DFT results

GdFeInO<sub>4</sub> [I4mm]; DFT-PBEsol; conventional cell volume (14 atoms): 171.0 Å³
Y<sub>3</sub>AsN<sub>4</sub> [R3m]; DFT-r2SCAN; volume of the unit cell (hexagonal axes): 343.9 Å³; number of formula units Z: 3; volume per atom: 14.33 Å³
ordered Mg<sub>1.5</sub>Zn<sub>1.5</sub>In<sub>2</sub>N<sub>4</sub> [C2]; PET-OMat-S (machine-learned potential); unit-cell volume: 512.1 Å³; number of atoms in the cell: 36
KAg<sub>2</sub>Cu<sub>3</sub>P<sub>2</sub> [R-3m]; r2SCAN+rVV10; unit cell volume (hexagonal axes, 24 atoms): 433.8 Å³
Np<sub>2</sub>Rh<sub>2</sub>In [P4/mbm]; DFT-r2SCAN; volume of the conventional unit cell (10 atoms): 214.2 Å³
Ta3Sn [Pm-3n]; DFT-PBE; unit cell volume (Z = 2): 151.6 Å³
Nb5Pb [P2/m]; DFT-r2SCAN; conventional cell volume: 113.2 Å³; number of atoms in the cell: 6; volume per atom: 18.87 Å³
BiTh<sub>2</sub>O<sub>5</sub> [C2/m]; DFT-PBE; cell volume (Z = 4): 519.7 Å³
Ruddlesden-Popper Ba2ZrO4 [I4/mmm]; rev-vdW-DF2; unit cell volume (Z = 2): 240.0 Å³
Ca<sub>6</sub>RhCu<sub>2</sub> [P2<sub>1</sub>/c]; DFT-r2SCAN; unit cell volume: 533.3 Å³; number of atoms in the cell: 18; volume per atom: 29.63 Å³
NbMo<sub>2</sub>Ru<sub>3</sub> [P-6m2]; DFT-r2SCAN; cell volume (6 atoms): 89.60 Å³
Bi<sub>2</sub>FeAlO<sub>6</sub> [R3]; PET-OMat-S (machine-learned potential) (remark: not the ground state); cell volume V (hexagonal axes): 364.1 Å³; number of atoms in the cell: 30
BaCr2Te4 [P-1]; r2SCAN+rVV10; volume of the unit cell (14 atoms): 449.7 Å³; volume per atom: 32.12 Å³
Sr<sub>3</sub>RuO<sub>5</sub> [P4/mmm]; DFT-r2SCAN; unit cell volume (Z = 1): 132.1 Å³
KRa<sub>4</sub>F<sub>10</sub> [I4/m]; DFT-r2SCAN; volume of the conventional unit cell (30 atoms): 642.3 Å³
CsKS [P42/mmc]; DFT-PBEsol; unit cell volume: 229.9 Å³; number of formula units Z: 2
SrAg<sub>2</sub>Al<sub>2</sub> [I4/mmm]; PET-OMAD-S (machine-learned potential); volume of the unit cell (Z = 2): 216.0 Å³
Co<sub>8</sub>Ir [I4/mmm]; DFT-r2SCAN; unit-cell volume: 204.7 Å³; number of atoms in the cell: 18
BeCd3S4 [P-43m]; DFT (LDA); cell volume (8 atoms): 166.8 Å³
Ba2LuAgO4 [P4/mmm]; DFT-r2SCAN; unit cell volume: 156.1 Å³; number of formula units Z: 1
Ga<sub>2</sub>AlN<sub>2</sub>Sb [Cm]; DFT (LDA); volume of the unit cell: 179.2 Å³; number of formula units Z: 2; volume per atom: 14.93 Å³
BiY<sub>3</sub>Se<sub>6</sub> [Pm]; DFT (LDA); volume of the unit cell: 267.2 Å³; number of atoms in the cell: 10
CsMg<sub>4</sub>Sb<sub>3</sub> [P4/mmm]; r2SCAN+rVV10; volume of the unit cell (Z = 1): 252.9 Å³
In<sub>2</sub>Al<sub>3</sub>NP<sub>4</sub> [R3m]; PET-MAD-S 1.6 (machine-learned potential); unit cell volume (hexagonal axes): 610.0 Å³; number of atoms in the cell: 30; volume per atom: 20.33 Å³
Hf<sub>3</sub>Ga<sub>5</sub> [Pmmm]; DFT-r2SCAN; unit cell volume: 139.6 Å³; number of atoms in the cell: 8; volume per atom: 17.45 Å³
FeMn<sub>2</sub>Si<sub>2</sub> [Immm]; DFT-HSE06 (remark: doubtful: it relaxed to a cell whose proportions differ from the given one's by over 8%); unit cell volume (10 atoms): 140.1 Å³; volume per atom: 14.01 Å³
Ga<sub>4</sub>N<sub>3</sub>As [R3m]; DFT-PBE; volume of the conventional unit cell (hexagonal axes, Z = 3): 349.2 Å³
Cu<sub>2</sub>VTe<sub>2</sub>S<sub>2</sub> [Cmm2]; HSE06+D3(BJ); volume of the unit cell: 307.8 Å³; number of atoms in the cell: 14
NiCuAl2 [P4/mmm]; DFT-PBEsol; conventional cell volume (Z = 1): 48.93 Å³
V<sub>5</sub>In [Cmmm]; DFT-PBEsol; cell volume V (Z = 2): 169.9 Å³; volume per atom: 14.15 Å³
Ni<sub>3</sub>In<sub>2</sub>S<sub>2</sub> [R-3m]; MACE-MPA-0 (machine-learned potential); unit-cell volume (hexagonal axes, 21 atoms): 348.5 Å³
CaIr<sub>2</sub>Si<sub>2</sub> [I4/mmm]; DFT-r2SCAN; unit-cell volume (Z = 2): 166.4 Å³